DFT results

1. CsBi₂CuS₄ [Cmc2₁, #36]: r²SCAN shifted to the HSE06 gap with spin–orbit coupling computed absorption edge offset above Eg 0.04 eV, absorption threshold for vertical transitions at α = 10 μm⁻¹ 1.70 eV, linear absorption coefficient (direct transitions, 589 nm) 22 per μm, η_max of an ideal 0.5 μm thick solar cell (direct transitions only) 25.4 %
2. Mg₂MnTaO₆ [P2₁/m, #11]: r²SCAN+U shifted to the HSE06 gap computed absorption edge offset above Eg 0.47 eV, absorption threshold for vertical transitions at α = 10 μm⁻¹ 3.85 eV, linear absorption coefficient (direct transitions, 589 nm) 0.00 per μm, η_max of an ideal 0.5 μm thick solar cell (direct transitions only) 5.7 %
3. Cs2InTiBr6 [C2/m]: r²SCAN+U+rVV10 shifted to the HSE06 gap computed absorption edge offset above Eg 0.12 eV, absorption threshold for vertical transitions at α = 10 μm⁻¹ 3.40 eV, linear absorption coefficient (direct transitions, 589 nm) 0.00 per μm, η_max of an ideal 0.5 μm thick solar cell (direct transitions only) 14.9 %
4. KCd4AsP2 [R-3m]: r²SCAN+rVV10 shifted to the HSE06 gap computed absorption edge offset above Eg 0.04 eV, absorption threshold for vertical transitions at α = 10 μm⁻¹ 2.05 eV, linear absorption coefficient (direct transitions, 589 nm) 17 per μm, η_max of an ideal 0.5 μm thick solar cell (direct transitions only) 16.3 %
5. KInGa2I4 [P2/m]: r²SCAN+rVV10 shifted to the HSE06 gap computed absorption edge offset above Eg 0.19 eV, absorption threshold for vertical transitions at α = 10 μm⁻¹ 2.87 eV, linear absorption coefficient (direct transitions, 589 nm) 1.1 per μm, η_max of an ideal 0.5 μm thick solar cell (direct transitions only) 20.0 %
6. Ag₂TeSeS₂ [Cc, #9]: r²SCAN+rVV10 shifted to the HSE06 gap computed absorption edge offset above Eg 0.16 eV, absorption threshold for vertical transitions at α = 10 μm⁻¹ 2.28 eV, linear absorption coefficient (direct transitions, 589 nm) 2.7 per μm, η_max of an ideal 0.5 μm thick solar cell (direct transitions only) 20.6 %
7. PtSnSe [Pca21]: r²SCAN shifted to the HSE06 gap computed absorption edge offset above Eg 0.61 eV, absorption threshold for vertical transitions at α = 10 μm⁻¹ 1.35 eV, linear absorption coefficient (direct transitions, 589 nm) 33 per μm, η_max of an ideal 0.5 μm thick solar cell (direct transitions only) 14.0 %
8. Pb3Po2I2 [C2/m]: r²SCAN+rVV10 shifted to the HSE06 gap computed absorption edge offset above Eg 0.13 eV, absorption threshold for vertical transitions at α = 10 μm⁻¹ 1.85 eV
9. In₂ClF [P2₁/m, #11]: r²SCAN+rVV10 shifted to the HSE06 gap computed absorption edge offset above Eg 0.98 eV, absorption threshold for vertical transitions at α = 10 μm⁻¹ 2.14 eV, linear absorption coefficient (direct transitions, 589 nm) 9.3 per μm, η_max of an ideal 0.5 μm thick solar cell (direct transitions only) 4.6 %
10. Ag2Co2NpS6 [C2/m]: r²SCAN shifted to the HSE06 gap computed absorption edge offset above Eg 0.54 eV, absorption threshold for vertical transitions at α = 10 μm⁻¹ 1.77 eV, linear absorption coefficient (direct transitions, 589 nm) 20 per μm, η_max of an ideal 0.5 μm thick solar cell (direct transitions only) 18.1 %
11. MnPaSe₃ [Cmcm, #63]: r²SCAN shifted to the HSE06 gap computed absorption edge offset above Eg 0.20 eV, absorption threshold for vertical transitions at α = 10 μm⁻¹ 1.27 eV, linear absorption coefficient (direct transitions, 589 nm) 5.8 per μm, η_max of an ideal 0.5 μm thick solar cell (direct transitions only) 25.9 %
12. Rb₄As₃ [Cmcm, #63]: r²SCAN+rVV10 shifted to the HSE06 gap computed absorption edge offset above Eg 0.15 eV, absorption threshold for vertical transitions at α = 10 μm⁻¹ 0.91 eV, linear absorption coefficient (direct transitions, 589 nm) 3.2 per μm, η_max of an ideal 0.5 μm thick solar cell (direct transitions only) 20.7 %
13. RbAg₂AsS₄ [I-42m, #121]: r²SCAN+rVV10 shifted to the HSE06 gap computed absorption edge offset above Eg 1.04 eV, absorption threshold for vertical transitions at α = 10 μm⁻¹ 2.87 eV, linear absorption coefficient (direct transitions, 589 nm) 0.00 per μm, η_max of an ideal 0.5 μm thick solar cell (direct transitions only) 4.9 %
14. brownmillerite Sr2In2O5 [Ima2]: r²SCAN shifted to the HSE06 gap computed absorption edge offset above Eg 1.08 eV, absorption threshold for vertical transitions at α = 10 μm⁻¹ 3.98 eV, linear absorption coefficient (direct transitions, 589 nm) 0.00 per μm, η_max of an ideal 0.5 μm thick solar cell (direct transitions only) 1.2 %
15. Dy₂HfS₅ [Pnma, #62]: r²SCAN shifted to the HSE06 gap (remark: 4f levels left out) computed absorption edge offset above Eg 0.53 eV, absorption threshold for vertical transitions at α = 10 μm⁻¹ 3.26 eV, linear absorption coefficient (direct transitions, 589 nm) 0.15 per μm, η_max of an ideal 0.5 μm thick solar cell (direct transitions only) 11.2 %
16. CaLaON [Pmma]: r²SCAN shifted to the HSE06 gap computed absorption edge offset above Eg 0.12 eV, absorption threshold for vertical transitions at α = 10 μm⁻¹ 3.57 eV, linear absorption coefficient (direct transitions, 589 nm) 0.00 per μm, η_max of an ideal 0.5 μm thick solar cell (direct transitions only) 11.1 %
17. Ac₂PbAt₂ [R-3m, #166]: r²SCAN+rVV10 shifted to the HSE06 gap computed absorption edge offset above Eg 0.14 eV, absorption threshold for vertical transitions at α = 10 μm⁻¹ 0.88 eV, linear absorption coefficient (direct transitions, 589 nm) 22 per μm, η_max of an ideal 0.5 μm thick solar cell (direct transitions only) 21.3 %
18. NpPu₄O₁₀ [I4/m, #87]: r²SCAN shifted to the HSE06 gap computed absorption edge offset above Eg 0.06 eV, absorption threshold for vertical transitions at α = 10 μm⁻¹ 2.40 eV, linear absorption coefficient (direct transitions, 589 nm) 0.00 per μm, η_max of an ideal 0.5 μm thick solar cell (direct transitions only) 15.6 %
19. Cs₄MgCdPb₂ [C2/m, #12]: r²SCAN shifted to the HSE06 gap computed absorption edge offset above Eg 0.41 eV, absorption threshold for vertical transitions at α = 10 μm⁻¹ 1.32 eV, linear absorption coefficient (direct transitions, 589 nm) 65 per μm, η_max of an ideal 0.5 μm thick solar cell (direct transitions only) 12.5 %
20. SrYCuTeS₂ [Cmcm, #63]: r²SCAN+rVV10 shifted to the HSE06 gap computed absorption edge offset above Eg 1.18 eV, absorption threshold for vertical transitions at α = 10 μm⁻¹ 3.25 eV, linear absorption coefficient (direct transitions, 589 nm) 0.55 per μm, η_max of an ideal 0.5 μm thick solar cell (direct transitions only) 11.4 %
21. LuTiO3 [Cc]: r²SCAN+U shifted to the HSE06 gap computed absorption edge offset above Eg 0.19 eV, absorption threshold for vertical transitions at α = 10 μm⁻¹ 2.32 eV, linear absorption coefficient (direct transitions, 589 nm) 7.2 per μm, η_max of an ideal 0.5 μm thick solar cell (direct transitions only) 25.2 %
22. hexagonal tungstia [P6₃/mcm, #193]: r²SCAN shifted to the HSE06 gap computed absorption edge offset above Eg 1.07 eV, absorption threshold for vertical transitions at α = 10 μm⁻¹ 3.73 eV, linear absorption coefficient (direct transitions, 589 nm) 0.00 per μm, η_max of an ideal 0.5 μm thick solar cell (direct transitions only) 1.9 %
23. Cd2ZnAsI3 [Pm]: r²SCAN+rVV10 shifted to the HSE06 gap computed absorption edge offset above Eg 0.13 eV, absorption threshold for vertical transitions at α = 10 μm⁻¹ 3.15 eV, linear absorption coefficient (direct transitions, 589 nm) 1.3 per μm, η_max of an ideal 0.5 μm thick solar cell (direct transitions only) 20.9 %
24. hexagonal trisodium bismuthide [P6₃/mmc, #194]: r²SCAN+rVV10 shifted to the HSE06 gap computed absorption edge offset above Eg 0.17 eV, absorption threshold for vertical transitions at α = 10 μm⁻¹ 1.88 eV, linear absorption coefficient (direct transitions, 589 nm) 26 per μm, η_max of an ideal 0.5 μm thick solar cell (direct transitions only) 3.0 %